monoclinic KFe2Al3Te2 (P2/c, monoclinic)
functional: r2SCAN
cell volume V (16 atoms): 353.4 Å³

scheelite-type CaMoO4
functional: PBE
cell volume V (24 atoms): 323.3 Å³

tetragonal Ti3Pd5 (P4/mmm, tetragonal)
functional: PET-MAD-S 1.6 (machine-learned potential)
cell volume V: 123.4 Å³
number of atoms in the cell: 8

Tl3AcSc2Se6 (C2/m)
functional: r2SCAN+rVV10
cell volume V (Z = 2): 679.4 Å³
volume per atom: 28.31 Å³

trigonal V3Co2Ru4Be3 (P-3m1, trigonal)
functional: r2SCAN
cell volume V: 138.0 Å³
number of formula units Z: 1

tetragonal WO3 (P-421m, tetragonal)
functional: PBE
cell volume V (16 atoms): 229.6 Å³

tetragonal Au2Ga (I4/mmm, tetragonal)
functional: rev-vdW-DF2
cell volume V (6 atoms): 104.0 Å³
volume per atom: 17.34 Å³

hexagonal BaPtO3 (P63mc, hexagonal)
functional: PBEsol
cell volume V (Z = 2): 153.5 Å³

trigonal MgHgZnTe3 (P3m1, trigonal)
functional: PET-MAD-S 1.6 (machine-learned potential)
cell volume V (Z = 1): 195.1 Å³

trigonal MoSiC2 (P3m1, trigonal)
functional: PBEsol
cell volume V: 90.91 Å³
number of atoms in the cell: 8
volume per atom: 11.36 Å³

B1 YP
functional: AM05
cell volume V: 175.9 Å³
number of formula units Z: 4
volume per atom: 21.99 Å³

hexagonal Ca2ZnGe3 (P6/mmm, hexagonal)
functional: r2SCAN
cell volume V (Z = 2): 265.3 Å³

monoclinic Sr5O2(AsO4)2 (P21, monoclinic)
functional: HSE06
cell volume V (34 atoms): 565.1 Å³

tetragonal SrAuIn3 (I4mm, tetragonal)
functional: PBEsol
cell volume V: 257.5 Å³
number of formula units Z: 2
volume per atom: 25.75 Å³

orthorhombic Mn2Co3Si (Cmmm, orthorhombic)
functional: PBEsol
cell volume V: 261.7 Å³
number of formula units Z: 4

monoclinic SrZrSi2O7 (C2, monoclinic)
functional: SevenNet-l3i5 (machine-learned potential)
cell volume V: 293.9 Å³
number of formula units Z: 2

tetragonal SrPbAlNbO6 (P42/mmc, tetragonal)
functional: r2SCAN
cell volume V (20 atoms): 239.0 Å³
volume per atom: 11.95 Å³

monoclinic Sc3Ir7P4 (C2/m, monoclinic)
functional: r2SCAN
cell volume V: 416.1 Å³
number of formula units Z: 2

cubic Ta3Cr (Pm-3n, cubic)
functional: rMS-RPBEl
cell volume V: 134.6 Å³
number of formula units Z: 2
volume per atom: 16.82 Å³

tetragonal TaPtAl2 (I4/mmm, tetragonal)
functional: PET-OMat-S (machine-learned potential)
cell volume V: 127.6 Å³
number of formula units Z: 2

orthorhombic AuIn4 (Ccce, orthorhombic)
functional: PBEsol
cell volume V: 482.3 Å³
number of formula units Z: 4

NiAs-type CuSn (P63/mmc)
functional: PBE
cell volume V: 77.40 Å³
number of formula units Z: 2

tetragonal Pb5C2Ge3 (I-4m2, tetragonal)
functional: PET-OMAD-S (machine-learned potential)
cell volume V: 514.8 Å³
number of formula units Z: 2
volume per atom: 25.74 Å³

NaLiSe (F-43m)
functional: revTPSS
cell volume V (Z = 4): 264.7 Å³